Simulation summary

| crystal | space group | theory | remark | magnetic moment [μB per formula unit] |
|---|---|---|---|---|
| MnReSb₈ | P1, triclinic | RPBE | another spin order may be lower | 3.09 |
| MgMoF₆ | P-31c, trigonal | HSE12s | other calculations of this phase find no net moment | 2.0 |
| antifluorite Mg₂Pb | - | r2SCAN | - | 0.00 |
| Zr₃F₁₁ | C2, monoclinic | r2SCAN | - | 0.00 |
| Mn₂Fe₂Pd₃ | Imm2, orthorhombic | PBEsol | doubtful; another spin order may be lower | 0.90 |
| Fe₄Co | I4/mmm, tetragonal | r²SCAN+rVV10 | - | 12.44 |
| calcite-type VBO₃ | - | r2SCAN | - | 2.0 |
| FePd6Bi | P4/mmm | r2SCAN | - | 0.00 |
| ilmenite-type NaNbO₃ | R-3, rhombohedral | r2SCAN | - | 0.00 |
| MnRu3 | R-3m | PBE | not the ground state | 4.16 |
| ReCo₈ | I4/mmm, tetragonal | r2SCAN | - | 14.65 |
| V₄NiPt₅ | P4/mmm, tetragonal | r2SCAN | - | 0.78 |
| La₃MnN₅ | I4/mcm, tetragonal | PBE | - | 0.79 |
| LaRhPdGe₂ | P4/nmm, tetragonal | r2SCAN | - | 0.00 |
| Hf₄ZrNbSi₄ | P4/m, tetragonal | r2SCAN | - | 0.00 |
| BaZr5O11 | P21/c | r2SCAN | - | 0.00 |